First-principles data

chalcopyrite-type zinc silicon diphosphide by AM05 => unit cell volume 300.2 Å³, number of formula units Z 4
silicon ditelluride (space group Fd-3m) by MACE-MPA-0 (machine-learned potential) => unit cell volume (48 atoms) 1291 Å³
SiSbSe3 (space group R-3) by PBEsol+D3(BJ) => unit cell volume (hexagonal axes) 720.2 Å³, number of atoms in the cell 30
In3P2As (space group I-4m2) by DFT-r2SCAN => unit cell volume (12 atoms) 319.7 Å³
indium(II) telluride (space group P-6m2) by r2SCAN+rVV10 => unit cell volume (Z = 4) 287.5 Å³
In2TiZr3C2 (space group P3m1) by DFT-PBEsol => unit cell volume 137.0 Å³, number of atoms in the cell 8
LiNd6O13B3F2 (space group C2/c) by DFT-r2SCAN => unit cell volume (Z = 4) 1316 Å³
ZrCuGa (space group P-6m2) by DFT-r2SCAN => unit cell volume (Z = 2) 99.06 Å³
ScTiRu2 (space group Fm-3m) by DFT-r2SCAN => unit cell volume 244.0 Å³, number of formula units Z 4
hafnium zirconate (space group Cmmm) by RPBE => unit cell volume (12 atoms) 157.9 Å³
Cu3(SeO3)2Cl2 (space group P-1) by DFT-r2SCAN => unit cell volume (26 atoms) 409.5 Å³
MoSnSe4 (space group P-3m1) by PBE+D3(BJ) => unit cell volume (Z = 2) 264.6 Å³
Pb2SnS3 (space group I4/mmm) by AM05+SOC => unit cell volume 300.1 Å³, number of atoms in the cell 12
Ni3V2Sm2Ge3 (space group Ibam) by DFT-PBE => unit cell volume 688.4 Å³, number of formula units Z 4, volume per atom 17.21 Å³
Eu2HfZrP4 (space group P2/m) by DFT-HSE06 (remark: not the ground state) => unit cell volume 175.6 Å³, number of formula units Z 1
SnCr2NiO6 (space group R3) by HISS => unit cell volume (hexagonal axes) 305.9 Å³, number of formula units Z 3
InHf2N (space group R3m) by DFT-r2SCAN => unit cell volume (hexagonal axes, Z = 3) 201.2 Å³
Mg2ZnTe3 (space group Cmc21) by DFT-r2SCAN => unit cell volume 769.0 Å³, number of formula units Z 4, volume per atom 32.04 Å³
ferroelectric orthorhombic zirconium oxide by AM05 => unit cell volume (Z = 4) 135.5 Å³
Tl4SBr2 (space group P4mm) by r2SCAN+rVV10 => unit cell volume (Z = 1) 217.7 Å³
Ba2AlTe4 (space group P21/m) by r2SCAN+rVV10 => unit cell volume 509.6 Å³, number of atoms in the cell 14
Mg2GeS4 (space group Fd-3m) by DFT-r2SCAN => unit cell volume (Z = 8) 1095 Å³
tin monophosphide (space group Pnnm) by r2SCAN+rVV10 => unit cell volume (Z = 4) 184.6 Å³
Zn8S5Se2Te (space group P3m1) by DFT-HSE06 => unit cell volume 349.2 Å³, number of formula units Z 1, volume per atom 21.82 Å³
fcc indium metal by SCAN => unit cell volume 103.8 Å³, number of atoms in the cell 4
BaSr5Ni2O8 (space group C2) by DFT-r2SCAN => unit cell volume (32 atoms) 510.4 Å³, volume per atom 15.95 Å³
Ga2AuPt3Mg4 (space group C2) by DFT-r2SCAN => unit cell volume 354.6 Å³, number of formula units Z 2
L11 PtAg (space group R-3m) by DFT-PBEsol => unit cell volume (hexagonal axes) 93.78 Å³, number of formula units Z 3
CsPt2Ge2 (space group I4/mmm) by DFT-PBE => unit cell volume 282.5 Å³, number of formula units Z 2
BeCdO2 (space group Pmn21) by DFT-HSE06 => unit cell volume 82.08 Å³, number of atoms in the cell 8
Nb3TaCo4 (space group P4/mmm) by DFT-r2SCAN => unit cell volume 116.7 Å³, number of formula units Z 1
Lu2S2Te (space group P-3m1) by DFT (LDA) => unit cell volume (Z = 1) 117.7 Å³